Formula, Space group, Case, Functional, Remark, Result, expt.
P42/mnm GeO2(100) on P-4m2 Si3Ge(210) [diamond structure (310)], -, -, r²SCAN+rVV10 with HSE06 band edges, -, Ev(film) - Ev(substrate) -3.88 eV; Ec(film) - Ec(substrate) -0.95 eV, -
VO5P, #85, -, r²SCAN+rVV10, -, E_exf 22.7 meV Å⁻²; E_exf per atom 61 meV atom⁻¹; ionisation energy of the monolayer 8.05 eV; monolayer electron affinity 6.07 eV, -
cubic aluminum arsenide (110) on a rhombohedral SrZrN2(10-14) substrate, -, -, r²SCAN+rVV10, -, work of interfacial separation 0.980 J/m2; shortest nearest-neighbor distance across the interface 1.89 angstrom; interfacial dipole energy 2.60 eV, -
CuGe2As3, #9, "(0 1 0) surface, CuGeAs2-terminated, with Ge2As2 beneath", r2SCAN, -, average surface stress (fxx + fyy)/2 (positive in tension) -0.1 N/m, -
Hg2CaBaF8, #119, -, r2SCAN, -, Ca–F nearest-neighbor distance 2.39 angstrom; Hg–F nearest-neighbor distance 2.43 angstrom; Ba–F nearest-neighbor distance 2.60 angstrom, -
brandtite Ca2Mn(AsO4)2·2H2O, -, -, r²SCAN+U, -, effective hole mass parallel to b 46 m₀, -
BiZn2O6P, #62, -, r²SCAN+rVV10, -, formation energy -1.95 eV atom⁻¹, -
C6H18F4O2P2Si, P21/c, -, r²SCAN+rVV10, -, Vzz at the Si nucleus 2.65 ×10²¹ V/m²; EFG asymmetry parameter η at the Si site 0.16; Vzz at the P nucleus 4.11 ×10²¹ V/m²; EFG asymmetry parameter η at the P site 0.21; Vzz at the O nucleus 11.4 ×10²¹ V/m²; EFG asymmetry parameter η at the O site 0.34, -
RbGeTaS5, P-1, -, r²SCAN+rVV10, -, Ge–S nearest-neighbor distance 2.19 angstrom; Ta–S nearest-neighbor distance 2.31 angstrom; Rb–S nearest-neighbor distance 3.38 angstrom, -
NiVTi2, #123, -, r2SCAN, -, magnetization M 0.00 μ_B/atom, -
WAc6O12, #148, -, r2SCAN, -, average Bader volume per Ac atom 22.4 Å^3; average Bader volume per W atom 9.0 Å^3; average Bader volume per O atom 15.9 Å^3, -
Mo4ZrHfO16, #12, "ε = +3% along [100], all other strain components zero", HSE06, -, calculated direct band gap 4.408 eV, -
Y8BSe4S3, #166, -, r2SCAN, -, width of the hyperbolic frequency range 0.00 eV; average interband ε₂ between 800 and 2500 nm 18, -
NiP2, #58, -, r2SCAN, -, ρ_calc 4.883 g/cm3; mean nearest-neighbour distance 2.201 angstrom; lattice parameter a 4.364 angstrom; cell length b 5.444 angstrom; c-axis length 3.453 angstrom; shortest interatomic distance involving Ni 2.240 angstrom, NiP2 (C2/c): density = 4.576 g/cm³ (x-ray)
Al3Sr3Ge2SbO14, #150, Va_{Sb}, r²SCAN with HSE06 band edges, further charges may be stable, ε(-/0) − Ev 1.90 eV; Ec − ε(-/0) 3.57 eV; ε(5-/4-) − Ev 4.28 eV; Ec − ε(5-/4-) 1.19 eV, -
2H-WSe2, P63/mmc, Si on Se's site, HSE06, -, ε(-/0) − Ev 0.67 eV; Ec − ε(-/0) 0.85 eV; ε(2-/-) − Ev 1.43 eV; Ec − ε(2-/-) 0.09 eV, -
YAgSeS, P21, -, r2SCAN, signs depend on the cell's orientation, r22 (electronic contribution) 0.80 pm/V; r61 (electronic contribution) -0.56 pm/V; r43 (electronic contribution) 0.23 pm/V; r52 (electronic contribution) -0.16 pm/V; r63 (electronic contribution) -0.16 pm/V; r32 (electronic contribution) 0.23 pm/V, -
PaCuLiTe3, #63, -, r²SCAN+rVV10, -, mh* along a 0.30 m₀; effective hole mass parallel to b 2.8 m₀; mh* (∥ c) 6.5 m₀, -
Ni2Si, -, "slab cut parallel to the (100) plane, thickness ≈ 8 Å, Pt substituted for the outermost Ni", HSE06, -, calculated bandgap 0.00 eV, -
Rb4Ca3H10, I4/mmm, -, r2SCAN, -, effective mass of holes in the a–b plane 3.1 m₀; mh* (∥ c) 27 m₀, -
TiZrPb2O6, #160, "La_{Pb}, position 3a, x/a = 0, y/b = 0, z/c = 0.5", DD-RSH-CAM, further charges may be stable, "E_ZPL (hole capture, initial charge 0) 3.12 eV; structural relaxation energy after a defect of charge 0 captures a hole 0.81 eV; mean phonon energy ħω for hole capture at q = 0 82 meV; lower-bound Huang-Rhys factor for capture of a hole by the defect with charge 0 9.8; classical barrier ΔEb for non-radiative hole capture in the 0 charge state 1.66 eV; emission peak energy for radiative hole capture in charge state 0 2.31 eV", -
SnIn2ZnAs4, #121, "(1 0 1) surface, terminated by half a layer of Zn, with As beneath", r²SCAN+rVV10, -, energy of occupied surface states above the valence band maximum 0.17 eV; average surface stress (fxx + fyy)/2 (positive in tension) 0.2 N/m, -
ZrCl4, #13, "(1 0 0) surface, Cl-terminated, with Cl and Zr beneath, from the bulk band edges", HSE06, -, surface ionization potential (IP) 8.81 eV, -
NbTi2Ge, #123, -, r2SCAN, -, Ti 3d projected DOS at the Fermi level (states/eV per Ti atom) 0.75; Nb 4d projected DOS at the Fermi level (states/eV per Nb atom) 0.64; Ge 4s projected DOS at the Fermi level (states/eV per Ge atom) 0.007; Ge 4p projected DOS at the Fermi level (states/eV per Ge atom) 0.11, -
Tl2ReCl2Br4, C2/m, -, HSE06, not the ground state, calculated bandgap 2.34 eV, -
AlCdAsSe, #160, -, r²SCAN+rVV10, -, average Bader volume per Cd atom 21.8 Å^3; average Bader volume per Al atom 7.5 Å^3; average Bader volume per As atom 38.3 Å^3; average Bader volume per Se atom 32.8 Å^3, -
tetragonal scandium phosphate (110) grown on 4H silicon carbide (11-20), -, -, r²SCAN+rVV10 with HSE06 band edges, -, Ev(film) - Ev(substrate) -3.82 eV; Ec(film) - Ec(substrate) -0.26 eV, -
SnGaAsO6, #149, (11-20) surface, r2SCAN, -, surface ionization potential (IP) 8.13 eV, -
PtBaSi, #14, -, r2SCAN, -, density of states at the Fermi level with spin-orbit coupling 0.37 per eV per atom, -
tetragonal copper aluminum disulfide (101) grown on hexagonal silicon nitride (10-10), -, -, r²SCAN+rVV10 with HSE06 band edges, -, Ev(film) - Ev(substrate) 1.07 eV; Ec(film) - Ec(substrate) -1.58 eV, -
Cu3P4S3Br3, #62, "Te_{Br}, 8d: 0.2, 0.05, 0.84", r²SCAN with HSE06 band edges, -, ε(0/+) − Ev 0.39 eV; Ec − ε(0/+) 2.32 eV; ε(-/0) − Ev 1.41 eV; Ec − ε(-/0) 1.30 eV, -
Tc2Br8F, #2, -, r²SCAN+rVV10, -, plasma energy ħω_p 0.82 eV; Fermi-surface rms average of vF 1.32 ×10⁵ m/s; interconnect figure of merit ρλ 102 ×10⁻¹⁶ Ω m²; minimum plasma energy ħω_p 0.47 eV; maximum Drude plasma frequency 1.16 eV; figure of merit ρλ along the optimal transport axis 54.8 ×10⁻¹⁶ Ω m², -